(NH4)2OsBr6 (space group I4/mmm) by HSE06 => theoretical E_g^dir 1.44 eV